Simulation summary

r2SCAN run on alpha-NaVO₃ finished: cell volume (Z = 8) = 554.0 Å³